Calculated properties

Crystal & Space group & Functional & Remark & Result \\
\hline
W7Co & Im-3m & MACE-MPA-0 (machine-learned potential) & - & volume of the unit cell 248.8 Å³; number of atoms in the cell 16 \\
BaMn$_{2}$Sb$_{2}$ & I4/mmm & DFT-PBEsol & not the ground state & volume of the unit cell (10 atoms) 247.1 Å³ \\
nickel disilicide & Fm-3m & GFN1-xTB (tight binding) & - & volume of the unit cell (Z = 4) 179.5 Å³ \\
NaLa$_{2}$SbO$_{6}$ & R-3 & r2SCANh & - & volume of the unit cell (hexagonal axes, Z = 3) 409.8 Å³ \\
Ta$_{2}$CoNiSi$_{2}$ & R-3m & PET-OMat-S (machine-learned potential) & - & volume of the unit cell (hexagonal axes, Z = 3) 277.3 Å³; volume per atom 15.41 Å³ \\
GeBi$_{2}$Se$_{2}$Te$_{2}$ & Imm2 & PET-OMAD-S (machine-learned potential) & - & volume of the unit cell (14 atoms) 423.1 Å³; volume per atom 30.22 Å³ \\
PdTeI2 & P21/m & rev-vdW-DF2 & doubtful: this method may have relaxed the cell to another structure than the given one & volume of the unit cell 245.2 Å³; number of formula units Z 2 \\
FePd$_{2}$Al$_{3}$ & P-3m1 & DFT (r2SCAN) & - & volume of the unit cell 81.72 Å³; number of formula units Z 1; volume per atom 13.62 Å³ \\